Crystal & Space group & Theory & Result \\
\hline
YRu$_{2}$Ge$_{2}$ & I4/mmm, tetragonal & PBE & unit cell volume (Z = 2) 179.6 Å³ \\
HfTiV$_{2}$O$_{8}$ & C222, orthorhombic & PBEsol & cell volume 277.8 Å³; number of formula units Z 2; volume per atom 11.58 Å³ \\
AsHO$_{3}$Si & Pnma, orthorhombic & r2SCAN+D4 & unit cell volume (24 atoms) 335.8 Å³ \\
BaZn2PAs & P4mm & PBEsol & cell volume V (5 atoms) 126.0 Å³; volume per atom 25.20 Å³ \\
AuInTe2 & P1 & HSE06 & unit-cell volume 266.4 Å³; number of formula units Z 2; volume per atom 33.30 Å³ \\
BeHgSnSe$_{4}$ & I$\bar{4}$, tetragonal & PET-OMAD-S (machine-learned potential) & unit cell volume 352.6 Å³; number of atoms in the cell 14; volume per atom 25.18 Å³ \\
MgSc3Pt2 & P4/mmm & HSE06 & unit cell volume 115.6 Å³; number of formula units Z 1 \\
PdGe$_{4}$O$_{4}$ & F$\bar{4}$3m, cubic & r2SCAN+rVV10 & unit cell volume (36 atoms) 853.9 Å³ \\
SrMnGe & P4/nmm, tetragonal & r2SCAN & conventional cell volume (6 atoms) 144.6 Å³ \\
CuZnS2 & P3m1 & r2SCAN & unit cell volume (Z = 3) 220.4 Å³ \\
AuAgTe$_{4}$ & P2/c, monoclinic & PET-MAD-S 1.6 (machine-learned potential) & unit cell volume 351.6 Å³; number of atoms in the cell 12 \\
Bi2As3P3S12 & Pm & PET-MAD-S 1.6+D3(BJ) (machine-learned potential) & unit cell volume (20 atoms) 448.1 Å³ \\
ReAg$_{6}$Al$_{2}$ & I4/mmm, tetragonal & PBEsol & volume of the conventional unit cell 286.6 Å³; number of formula units Z 2; volume per atom 15.92 Å³ \\
Ga$_{2}$Al$_{3}$Bi$_{5}$ & I$\bar{4}$m2, tetragonal & HISS & unit cell volume 629.4 Å³; number of formula units Z 2 \\
BaNiP2 & Cmcm & r2SCAN & volume of the unit cell 354.2 Å³; number of atoms in the cell 16 \\
CaLaPd$_{4}$Ga$_{2}$ & P$\bar{6}$m2, hexagonal & PET-OMAD-S (machine-learned potential) & unit cell volume 156.0 Å³; number of atoms in the cell 8; volume per atom 19.50 Å³ \\
Sr2C & Fm-3m & r2SCAN & unit cell volume (12 atoms) 303.8 Å³ \\
RhAsTe & P2$_{1}$3, cubic & TM & unit cell volume (12 atoms) 233.2 Å³; volume per atom 19.44 Å³ \\
half-Heusler ZrIrAs & F$\bar{4}$3m, cubic & BEEF-vdW & cell volume V 234.9 Å³; number of formula units Z 4 \\
Sc6HfTa2C6N3 & C2/m & r2SCAN & unit-cell volume 849.6 Å³; number of formula units Z 4; volume per atom 11.80 Å³ \\
ThIr$_{3}$Ga$_{2}$ & P6/mmm, hexagonal & r2SCAN & volume of the unit cell (Z = 1) 104.3 Å³; volume per atom 17.38 Å³ \\
CsNH$_{2}$ & P1, triclinic & r2SCAN & unit cell volume 75.44 Å³; number of atoms in the cell 4; volume per atom 18.86 Å³ \\
V & Pm$\bar{3}$n, cubic & r2SCAN+rVV10 & conventional cell volume 107.4 Å³; number of atoms in the cell 8 \\
Rb$_{3}$FeO$_{4}$ & I$\bar{4}$2m, tetragonal & PBE & unit cell volume 352.3 Å³; number of atoms in the cell 16 \\